Simulation summary

| Compound | Symmetry | Case | Theory | Sommerfeld constant [mJ/(mol K²)] |
|---|---|---|---|---|
| Co4SrBaP8 | P4/mmm | +2% biaxial strain parallel to (001) | PBEsol+DMFT | 27.90 |
| MnSi2 | P6422 | - | PBEsol+DMFT | 12.915 |